Simulation summary

* Rb2TeS2 (Imm2): r2SCAN+rVV10 formation energy from the elements -0.96 eV atom⁻¹